| compound | symmetry | system | theory | result |
|---|---|---|---|---|
| Ba₂BiInO₆ | Fm3̄m, #225 | (110)-oriented surface, outermost layer half a layer of O, subsurface Ba₂BiInO₂ | r²SCAN | mean of the two principal surface stresses (tension positive) 0.1 N/m |
| dicesium oxalate (Cs₂C₂O₄) | P2₁/c, #14 | N_O defect, Wyckoff position 4e (0.23, 0.05, 0.33), at the chemical potential limit most favorable to the defect | r2SCAN with HSE06 band edges | E_f(q = +1, EF = E_VBM) -0.18 eV; E_f(q = 0, EF = E_VBM) 2.80 eV; E_f(q = -1, EF = E_VBM) 5.93 eV |
| tetragonal Pt₂Si(100) grown on half-Heusler TaRuSb(100) | - | - | r2SCAN+rVV10 | minimum distance across the interface d_min 2.49 angstrom; interface dipole barrier 1.59 eV |
| Mn5Fe4O12 | P-1 | - | r2SCAN+U shifted to the HSE06 gap | n(0) 2.31; ε_inf 5.35; refractive index at 589 nm 2.78; optical birefringence (λ → ∞) 0.183; refractive-index anisotropy at 589 nm 0.150; direct-transition absorption onset at α = 1 × 10⁴ cm⁻¹ 2.02 eV |
| BaMgAu₂Zn | I4̄m2, #119 | - | r²SCAN | DOS at EF with SOC 0.40 per eV per atom |
| Zr₄RhSi | Cmmm, #65 | spin-orbit: if heavy | phonons alone in r2SCAN, at 300 K | intrinsic (phonon-limited) resistivity ρe-ph at T = 300 K (r²SCAN plus SOC correction, if any) 179.59 μΩ-cm; r2SCAN electron mean free path at 300 K, including any spin-orbit correction 1.7 nm |
| Hf₃Au₂Ga₄ | C2/m, #12 | - | r²SCAN | bulk resistivity times mean free path along the axis where the product is largest 26.0 ×10⁻¹⁶ Ω m² |
| Mg₄NiGa₃ | Pmm2, #25 | - | r²SCAN | Im ε_inter at ħω = 3 eV 17; Im ε_inter at ħω = 5 eV 3.5 |